Within DFT (r2SCAN), CuAlGeS4 [I-4] (at 600 K) is found to have a median free path (heat carriers) of 65 nm, a median speed (heat carriers) of 2.9 km/s and a median lifetime (heat carriers) of 21 ps.